DFT results

Compound  Symmetry  System  Method  Result
Se8TaZr3  -  phosphorus dopant on a selenium site (site 4 of 4) in a sheet, 12.5% P  PBEsol  density of states within about 0.4 eV of the Fermi level 0.218 states/eV per atom
AlLu3N  #221  -  r2SCAN  density of states within about 0.4 eV of the Fermi level 0.370 states/eV per atom
CoNbTa  #69  zinc dopant on a cobalt site, 1 in 12  r2SCAN+rVV10  density of states within about 0.4 eV of the Fermi level 0.918 states/eV per atom
Ca6IrPdSr2  #225  neutral strontium vacancy, 30-atom cell  HSE06  density of states within about 0.4 eV of the Fermi level 0.602 states/eV per atom
CoCu2Pt3  #25  neutral cobalt-on-platinum antisite (next to 4 Co, 1 Cu and 7 Pt), 36-atom cell  r2SCAN  density of states within about 0.4 eV of the Fermi level 0.768 states/eV per atom; spin polarisation near the Fermi level -29.80 %; net spin moment of the cell 17.41 μB; largest spin moment on one atom 2.196 μB
B4Co5IrSc2  #65  -  PBEsol  density of states within about 0.4 eV of the Fermi level 0.555 states/eV per atom; shear modulus (Hill average) 133.3 GPa; Young's modulus (Hill average) 338.7 GPa; highest zone-centre vibration of the computed cell 756.4 cm⁻¹; Poisson's ratio (Hill average) 0.271; longitudinal speed of sound in a polycrystal 7.179 km/s
Au6CaZn6  #191  neutral zinc vacancy, 39-atom cell  SG4  density of states within about 0.4 eV of the Fermi level 0.334 states/eV per atom
Fe4RuTi5  #123  -  r2SCAN+rVV10  density of states within about 0.4 eV of the Fermi level 0.304 states/eV per atom
Nb4FeP  P4/mcc  -  v2-sregTM  density of states within about 0.4 eV of the Fermi level 0.945 states/eV per atom
CaPd12  #191  nickel dopant on a palladium site (10-fold site), 1 in 36  r2SCAN+rVV10  density of states within about 0.4 eV of the Fermi level 1.279 states/eV per atom; spin polarisation near the Fermi level -7.52 %; largest spin moment on one atom 1.208 μB
Pt4S2Se5Te  #156  -  optB88-vdW  density of states within about 0.4 eV of the Fermi level 0.271 states/eV per atom
Sc2Bi2TeSe  P4mm  -  PBEsol  density of states within about 0.4 eV of the Fermi level 0.339 states/eV per atom; energy of mixing from ScBiTe and ScBiSe in the P4/nmm structure 21.91 meV/atom
CsNa2Bi  Pmmn  -  PBEsol  density of states within about 0.4 eV of the Fermi level 0.389 states/eV per atom; shear modulus (Hill average) 5.95 GPa; Young's modulus (Hill average) 15.15 GPa; Poisson's ratio (Hill average) 0.274
Ti4Ni4Ge3Si5  Pm  -  PBEsol  density of states within about 0.4 eV of the Fermi level 0.656 states/eV per atom
Al3Ga2Ti  #115  -  optPBE-vdW  density of states within about 0.4 eV of the Fermi level 0.462 states/eV per atom
Mo10AlSn  C2/m  -  LDA (VWN)+SOC  density of states within about 0.4 eV of the Fermi level 0.860 states/eV per atom
h-ditungsten trinitride  -  bromine dopant on a nitrogen site (3-fold site), 1 in 24  HSE06+D3(BJ)  density of states within about 0.4 eV of the Fermi level 0.217 states/eV per atom
NbS2SeTeW  #6  -  OFR2  density of states within about 0.4 eV of the Fermi level 0.404 states/eV per atom
Rh4Si2Y  #136  neutral rhodium-on-silicon antisite, 28-atom cell  HSE06  density of states within about 0.4 eV of the Fermi level 0.470 states/eV per atom
TaB  P21/m  -  r2SCAN  density of states within about 0.4 eV of the Fermi level 0.206 states/eV per atom
B1 cadmium(II) oxide  -  lutetium dopant on a cadmium site, 12.5% Lu  rMS-RPBEl  density of states within about 0.4 eV of the Fermi level 0.076 states/eV per atom
C3GaNb2Ti2  #194  manganese dopant on a titanium site, 25% Mn  r2SCAN  density of states within about 0.4 eV of the Fermi level 0.388 states/eV per atom; spin polarisation near the Fermi level -5.78 %; net spin moment of the cell 1.757 μB; largest spin moment on one atom 2.171 μB
Au5NiSn6  #148  -  r2SCAN+rVV10  density of states within about 0.4 eV of the Fermi level 0.355 states/eV per atom
Ag5AuHgInMg4  #10  -  r2SCAN+SOC  density of states within about 0.4 eV of the Fermi level 0.233 states/eV per atom